DFT results

Within DFT (PBEsol), C2HfTa3 [#194] is found to have a cell volume (Z = 2) of 168.8 Å³.